First-principles data

DFT (r2SCAN) predicts that Y3MgAlS7 [P6_3] has an average on-site harmonic force constant for yttrium of 115 N/m, an average on-site harmonic force constant for magnesium of 110 N/m, an average on-site harmonic force constant for aluminum of 217 N/m and an average on-site harmonic force constant for sulfur of 125 N/m.

DFT (r2SCAN) gives SrAu2O4 [I4_1/a] an average on-site harmonic force constant for strontium of 102 N/m, an average on-site harmonic force constant for gold of 469 N/m and an average on-site harmonic force constant for oxygen of 219 N/m.

DFT (r2SCAN) gives SrSnB2S6 [R-3] an average on-site harmonic force constant for strontium of 67 N/m, an average on-site harmonic force constant for tin of 160 N/m, an average on-site harmonic force constant for boron of 294 N/m and an average on-site harmonic force constant for sulfur of 168 N/m.

DFT (r2SCAN) gives Ag2GaS3 [Cc] an average on-site harmonic force constant for silver of 63 N/m, an average on-site harmonic force constant for gallium of 161 N/m and an average on-site harmonic force constant for sulfur of 129 N/m.

DFT (r2SCAN) predicts that pyrochlore Sm2Sn2O7 has an average on-site harmonic force constant for samarium of 195 N/m, an average on-site harmonic force constant for tin of 432 N/m and an average on-site harmonic force constant for oxygen of 203 N/m.

DFT (r2SCAN) predicts that ZrF4 [P-1] has an average on-site harmonic force constant for zirconium of 420 N/m and an average on-site harmonic force constant for fluorine of 139 N/m.

r2SCAN+rVV10 gives ZnIn2Te2S2 [P1] an average on-site harmonic force constant for zinc of 93 N/m, an average on-site harmonic force constant for indium of 136 N/m, an average on-site harmonic force constant for tellurium of 112 N/m and an average on-site harmonic force constant for sulfur of 122 N/m.

DFT (r2SCAN) gives PdZrF6 [P-31c] an average on-site harmonic force constant for palladium of 219 N/m, an average on-site harmonic force constant for zirconium of 440 N/m and an average on-site harmonic force constant for fluorine of 119 N/m.

DFT (r2SCAN) predicts that ScGeSbO6 [P4_2nm] has an average on-site harmonic force constant for scandium of 281 N/m, an average on-site harmonic force constant for germanium of 369 N/m, an average on-site harmonic force constant for antimony of 560 N/m and an average on-site harmonic force constant for oxygen of 248 N/m.

r2SCAN+rVV10 predicts that stannite-type Cu2ZnGeTe4 has an average on-site harmonic force constant for copper of 79 N/m, an average on-site harmonic force constant for zinc of 80 N/m, an average on-site harmonic force constant for germanium of 150 N/m and an average on-site harmonic force constant for tellurium of 130 N/m.

DFT (r2SCAN) predicts that AlVMoO7 [Pnma] has an average on-site harmonic force constant for aluminum of 292 N/m, an average on-site harmonic force constant for vanadium of 684 N/m, an average on-site harmonic force constant for molybdenum of 1035 N/m and an average on-site harmonic force constant for oxygen of 294 N/m.

DFT (r2SCAN) predicts that Rb2AgBrF8 [Immm] has an average on-site harmonic force constant for rubidium of 33 N/m, an average on-site harmonic force constant for silver of 497 N/m, an average on-site harmonic force constant for bromine of 355 N/m and an average on-site harmonic force constant for fluorine of 107 N/m.

r2SCAN+rVV10 predicts that SiAsS [P-1] has an average on-site harmonic force constant for silicon of 252 N/m, an average on-site harmonic force constant for arsenic of 162 N/m and an average on-site harmonic force constant for sulfur of 166 N/m.

DFT (r2SCAN) gives MoN [P6_3/mmc] an average on-site harmonic force constant for molybdenum of 318 N/m and an average on-site harmonic force constant for nitrogen of 222 N/m.

DFT (r2SCAN) gives CaAu2 [Imma] an average on-site harmonic force constant for calcium of 52 N/m and an average on-site harmonic force constant for gold of 88 N/m.

r2SCAN+rVV10 gives CsLaCdTe3 [Cmcm] an average on-site harmonic force constant for cesium of 23 N/m, an average on-site harmonic force constant for lanthanum of 92 N/m, an average on-site harmonic force constant for cadmium of 74 N/m and an average on-site harmonic force constant for tellurium of 75 N/m.